Simulation summary

## Mg$_3$O$_2$S$_2$Zn (space group Pmm2)
HISS results
cell volume V: 108.3 Å³
number of atoms in the cell: 8

## C$_2$GaPV$_4$ (space group P$\bar{6}$m2)
PET-OMAD-S (machine-learned potential) results
unit cell volume (Z = 1): 89.60 Å³

## boron antimonide (space group P6$_3$mc)
r2SCAN results
cell volume V (4 atoms): 72.11 Å³

## MnO$_6$PoSb (space group Cc)
r2SCAN+U results
unit cell volume (Z = 4): 452.2 Å³

## 5H-AlCaSi
r2SCAN results
conventional cell volume: 332.6 Å³
number of formula units Z: 5

## TaNbN$_2$ (tantalum niobium nitride) (space group P$\bar{6}$m2)
PET-OMat-S (machine-learned potential) results
conventional cell volume: 132.3 Å³
number of formula units Z: 3

## AcCuNb$_2$O$_7$ (actinium copper niobium oxide) (space group Amm2)
r2SCAN results
unit cell volume (22 atoms): 327.6 Å³

## CsNa$_2$InCl$_6$ (cesium sodium indium chloride) (space group R3)
PET-OMat-S (machine-learned potential) results
unit cell volume (hexagonal axes, 30 atoms): 909.6 Å³

## HfAl3Si (space group Pmma)
r2SCAN results
volume of the conventional unit cell (80 atoms): 1300 Å³
volume per atom: 16.25 Å³

## As$_{12}$Fe$_4$Sr skutterudite
r2SCAN results
unit-cell volume: 580.7 Å³
number of atoms in the cell: 34

## CsCaMn$_4$As$_4$ (cesium calcium manganese arsenide) (space group P4/mmm)
PBE results
unit cell volume (10 atoms): 221.2 Å³

## intermetallic Au$_3$Pd (space group I4/mmm)
MS1 results
unit cell volume: 130.1 Å³
number of formula units Z: 2
volume per atom: 16.26 Å³

## TiP-type molybdenum monocarbide
r2SCAN results
cell volume V (8 atoms): 83.60 Å³
volume per atom: 10.45 Å³

## HfTaCo$_2$H$_6$ (hafnium tantalum cobalt hydride) (space group Amm2)
r2SCAN results
conventional cell volume (20 atoms): 146.4 Å³

## rubidium calcium chloride (space group P4/mbm)
PBEsol results
cell volume (Z = 2): 292.8 Å³
volume per atom: 29.28 Å³

## Ba3Sr3Ir3AlGa2 (space group Cm)
SG4 results
cell volume V: 809.7 Å³
number of formula units Z: 2

## intermetallic Zr$_2$CoNi (space group Amm2)
EAM (force field) results
remark: doubtful: it relaxed to a cell whose proportions differ from the given one's by over 8%
unit cell volume: 128.1 Å³
number of formula units Z: 2

## intermetallic In$_5$Al (space group Cmmm)
PBEsol results
unit cell volume: 290.4 Å³
number of atoms in the cell: 12

## strontium metasilicate (space group Pnma)
r2SCAN results
unit cell volume (Z = 4): 290.8 Å³
volume per atom: 14.54 Å³

## HgS$_3$Se$_3$Zn$_5$ (space group P3m1)
BEEF-vdW results
unit-cell volume (12 atoms): 280.9 Å³

## Cl$_2$Ga$_2$O$_5$Sr$_3$ (space group I4/mmm)
HSE06 results
volume of the conventional unit cell: 373.4 Å³
number of atoms in the cell: 24

## AsGa$_4$In$_2$P$_3$Sb$_2$ (space group C2)
optB88-vdW results
unit-cell volume (Z = 2): 632.9 Å³

## LaZrSi (lanthanum zirconium silicide) (space group P4/nmm)
r2SCAN results
unit cell volume: 152.0 Å³
number of formula units Z: 2
volume per atom: 25.34 Å³

## intermetallic Nb$_2$V$_3$Al (space group R$\bar{3}$m)
BEEF-vdW results
cell volume (hexagonal axes): 277.2 Å³
number of formula units Z: 3

## CuAsSe2 (space group I-42d)
AM05 results
unit-cell volume (16 atoms): 401.3 Å³

## CCaFKO$_3$ (space group P$\bar{6}$m2)
r2SCAN results
unit cell volume: 99.58 Å³
number of formula units Z: 1
volume per atom: 14.23 Å³

## Nd2HPO2 (space group Cmcm)
r2SCAN+D4 results
conventional cell volume (24 atoms): 393.1 Å³

## ZnZrCl$_6$ (zinc zirconium chloride) (space group P$\bar{3}$1c)
r2SCAN+rVV10 results
conventional cell volume: 397.0 Å³
number of atoms in the cell: 16

## intermetallic Ti$_5$WCo$_4$ (space group P4/mmm)
vdW-DF3-opt1 results
conventional cell volume (Z = 1): 132.6 Å³

## cristobalite-type boron arsenate
PBEsol+D3(BJ) results
volume of the unit cell (Z = 2): 135.5 Å³

## PdCuNiSn (space group Pmm2)
PBE results
cell volume V: 120.1 Å³
number of formula units Z: 2

## intermetallic Pt$_2$Au$_3$ (space group R$\bar{3}$m)
PBEsol results
unit cell volume (hexagonal axes): 241.9 Å³
number of formula units Z: 3